BaZn3V2O8(OH)2 (space group R-3m), n-type carriers by HSE06+SOC -> S at carrier concentration 1e+18 cm⁻³ and T = 300 K -709 uV/K, S at carrier concentration 1e+19 cm⁻³ and T = 300 K -511 uV/K, S at carrier concentration 1e+20 cm⁻³ and T = 300 K -314 uV/K, S at carrier concentration 1e+21 cm⁻³ and T = 300 K -126 uV/K
Sc4PdPt2 (space group R-3m) by DFT-r2SCAN -> mass density 8.21 g/cc, energy relative to competing phases 12 meV/atom, cohesive energy 5.60 eV per atom, density of states at the Fermi energy 0.51 per eV per atom
Cu5Ge2 (space group R-3m) by DFT-r2SCAN -> resistivity–mean free path product along the worst axis 9.67 ×10⁻¹⁶ Ω m²
RbSb2Te4 (space group P-1) by r²SCAN+rVV10 -> atomic volume 35.8 Å³/atom
Hf2Si2N2O5 glass, substitutional tin impurity at the silicon site (Sn(Si)) by DFT-HSE06 (remark: this method failed its lab check in oxides; a learned potential made the glass) -> SD of the (0/-1) level above E_V over sites 0.78 eV, SD of the (-1/-2) level above E_V over sites 0.78 eV, SD of the (0/-2) level above E_V over sites 0.72 eV
K2S2O6 (space group P321) by DFT-r2SCAN -> formation energy relative to the convex hull 27 meV/atom, cohesive energy 4.24 eV per atom, mass density 2.28 g/cc; vs measured: density = 2.277 g/cm³
CsPbTlCl6 (space group P312), +1% biaxial strain in the (11-20) plane by DFT-r2SCAN -> length of lattice vector a 7.287 Å, c 7.603 Å, mass density 3.638 g/cc, nearest-neighbor distance averaged over all atoms 2.748 Å, min. Pb–1NN distance 2.893 Å, longest Pb bond length in the first coordination shell 2.914 Å
Ge/In0.4375Al0.125Ga0.4375P on GaAs(110) by HSE06+SOC (remark: this method failed a lab check: barrier for electrons) -> conduction band offset E_c(In0.4375Al0.125Ga0.4375P) − E_c(Ge) 0.316 eV
non-crystalline W-Si (24 at.% Si, balance W) by DFT-r2SCAN (remark: a learned potential made the glass; not converged) -> 300 K thermopower -3.4 uV/K
Sc6IrCo5 (space group C2/m), substitutional platinum impurity at the cobalt site (Pt(Co)) (site 1 of 3), 1 in 15 by DFT (LDA) -> N(E) within ~0.4 eV of E_F 0.544 states/eV per atom
Mg2GeSe4 (space group Pnma), Ge vacancy by DFT-HSE06 (remark: further charges may be stable) -> transition level ε(+1/+2) measured from the VBM 0.97 eV, transition level ε(+1/+2) measured down from the CBM 1.45 eV, transition level ε(0/+1) measured from the VBM 1.24 eV, transition level ε(0/+1) measured down from the CBM 1.19 eV
NaB6C (space group Amm2), +1% biaxial strain in the (001) plane by DFT-HSE06 -> length of lattice vector a 4.782 Å, unit-cell edge length b 9.570 Å, c 5.672 Å, mass density 2.555 g/cc, nearest-neighbor distance averaged over all atoms 1.755 Å, min. B–1NN distance 1.591 Å
W3MoSe8 (space group P-6m2), W 4f7/2 core level by DFT-HSE06 -> binding energy below the valence band edge 31.40 eV
La8RhAg2 (space group C2/m) by DFT-r2SCAN -> average La Bader charge 0.71 e, average Rh Bader charge -2.20 e, average Ag Bader charge -1.75 e
B4 MgO by r²SCAN+rVV10 -> magnetic moment per atom 0.00 Bohr magnetons per atom
WMo3Se8 (space group Imm2), neutral antisite tungsten on the molybdenum sublattice (W(Mo)) (site 1 of 2), 24-atom cell by DFT-HSE06 -> calculated largest spacing between adjacent energy levels near the Fermi level 1.402 eV, calculated energy separation between the highest filled and lowest empty states 1.402 eV
film of ZrIr3 (100) on TiO2 (112) (I4_1/amd) by r²SCAN+rVV10 (remark: this method failed a lab check: work of separation) -> interface separation energy 2.16 J m⁻²
AlP (space group P4_2/mnm), +1.5% biaxial strain in the (100) plane by PET-OMat-S+D3(BJ) (machine-learned potential) -> atomic volume 21.0 Å³/atom
Sc6As2Te3S (space group C2/m) by DFT-r2SCAN -> average Sc Bader charge 1.59 e, average As Bader charge -1.90 e, average Te Bader charge -1.33 e, average S Bader charge -1.76 e
Ba2SiTe2Se2 (space group P21/m), (001) surface, ending in Ba over Te by r²SCAN+rVV10 -> outward displacement of the outermost Ba atoms relative to the slab centre -0.40 Å
Sn2Si5CGe6 (space group P1) by DFT-HSE06 -> calculated largest spacing between adjacent energy levels near the Fermi level 0.215 eV, calculated energy separation between the highest filled and lowest empty states 0.215 eV
zinc blende CrN by DFT-r2SCAN -> E_f -0.67 eV per atom; vs measured: CrN (Fm-3m): formation enthalpy = -29.8 kcal/mol (298 K)
Li2AgAlF6 (space group R3) by DFT-r2SCAN -> E_f -3.03 eV per atom
C4H4CuN4O6 (space group Pmna) by r²SCAN+rVV10 -> 2p orbital population per N atom (occupied states) 2.5, centre of gravity of the occupied N 2p states with respect to the top of the valence band -6.54 eV, 1s orbital population per H atom (occupied states) 0.6, centre of gravity of the occupied H 1s states with respect to the top of the valence band -6.25 eV